DFT results

CaYMn₂O₆ (space group #26) was studied in a test of r2SCAN's magnetic order (no splitting calculated) (remark: not an altermagnet), where its average altermagnetic spin splitting (HSE06) equals 0.000 eV.